Computed values

Formula & Space group & Theory & Remark & Result \\
\hline
NaSnSb & P63mc & HSE06 & - & cell volume 192.2 Å³; number of atoms in the cell 6 \\
Ca2EuAl3Si3 & #194 & PBE+U & - & unit-cell volume 410.6 Å³; number of atoms in the cell 18 \\
CuZnTiO4 & #74 & r²SCAN & - & unit cell volume (28 atoms) 301.0 Å³; volume per atom 10.75 Å³ \\
NaCdP & #62 & r²SCAN & - & unit cell volume 250.7 Å³; number of formula units Z 4 \\
gamma-Ge3N4 & #227 & revTPSS & - & cell volume 573.8 Å³; number of atoms in the cell 56 \\
GaNbF8 & #65 & HSE06+D3 & doubtful: two programs disagree under rev-vdW-DF2 & unit-cell volume (Z = 2) 259.2 Å³ \\
LiCdPSe4 & I-4 & PBEsol & - & conventional cell volume 367.3 Å³; number of formula units Z 2; volume per atom 26.24 Å³ \\
MgIrGe & P4/nmm & PBEsol & - & volume of the unit cell 102.1 Å³; number of atoms in the cell 6; volume per atom 17.01 Å³ \\
CaLaPdCu & #38 & HSE06 & - & volume of the unit cell 201.2 Å³; number of formula units Z 2 \\
Mn13O16(PO4)2 & F222 & r2SCAN+U & - & unit cell volume 3342 Å³; number of formula units Z 8; volume per atom 10.71 Å³ \\
Ni(NH3)2Cl2 & #12 & HSE06+D3 & - & conventional cell volume 227.3 Å³; number of atoms in the cell 22; volume per atom 10.33 Å³ \\
LaRhGe & P63/mmc & PBEsol & - & unit cell volume 129.7 Å³; number of atoms in the cell 6; volume per atom 21.61 Å³ \\
La3RhSn & #62 & r²SCAN & - & volume of the unit cell (20 atoms) 614.4 Å³; volume per atom 30.72 Å³ \\
Li2PtGa & #216 & PBE & - & unit cell volume 225.4 Å³; number of formula units Z 4; volume per atom 14.09 Å³ \\
YGaO2S & #99 & MACE-MPA-0+D3(BJ) (machine-learned potential) & - & cell volume V 76.53 Å³; number of formula units Z 1; volume per atom 15.31 Å³ \\
Hf2ZrSiO8 & #115 & PBE & - & cell volume (Z = 1) 130.5 Å³ \\
LaTi3Si4 & #6 & r²SCAN & - & conventional cell volume (Z = 1) 142.6 Å³ \\
Nb2Se3 & C2/m & r2SCAN+rVV10 & - & unit cell volume (20 atoms) 449.4 Å³; volume per atom 22.47 Å³ \\
FePb2TaO6 & #225 & BLYP & - & volume of the unit cell (40 atoms) 547.3 Å³ \\
InTaF3 & #1 & r²SCAN & - & cell volume V 1410 Å³; number of atoms in the cell 80 \\
Mg6MnAs2 & #190 & r²SCAN & not the ground state & conventional cell volume 364.9 Å³; number of atoms in the cell 18; volume per atom 20.27 Å³ \\
Ti4Se7Te & #156 & LDA & - & unit cell volume 246.0 Å³; number of formula units Z 1; volume per atom 20.50 Å³ \\
Hf2TaV3C4 & P-3m1 & PBEsol & - & cell volume 123.1 Å³; number of atoms in the cell 10 \\
Hf6Ga2N & #225 & PBEsol & - & unit-cell volume 642.4 Å³; number of formula units Z 4 \\
NaRbSeO4 & I-4 & PBEsol & - & unit cell volume (14 atoms) 305.1 Å³ \\
Mg5Zn2O7 & R-3m & rigid-ion Morse (force field) & - & cell volume (hexagonal axes) 394.3 Å³; number of atoms in the cell 42; volume per atom 9.389 Å³ \\
Pd2HfO5 & #62 & r²SCAN & - & conventional cell volume (Z = 4) 362.2 Å³ \\
Y3InN & #221 & r²SCAN & - & conventional cell volume (Z = 1) 111.2 Å³ \\
ordered MnSi0.5Ge0.5 & #4 & PBEsol & - & cell volume (8 atoms) 95.24 Å³ \\
TaGa3 & I4/mmm & PBE & - & unit cell volume (8 atoms) 128.5 Å³ \\
NaInI4 & #82 & PET-OMat-S+D3(BJ) (machine-learned potential) & - & volume of the unit cell 531.9 Å³; number of atoms in the cell 12 \\
TiSi2C3 & #156 & rev-vdW-DF2 & - & conventional cell volume (6 atoms) 63.83 Å³ \\